We ran DFT-PBEsol on TlAl in Cmmm and found that its cell volume is 92.71 Å³ and its number of atoms in the cell is 4.
When VW3S4Se4 in P3m1, No. 156 is calculated with PBE+D3(BJ), the cell volume is 220.8 Å³ and the number of formula units Z is 1.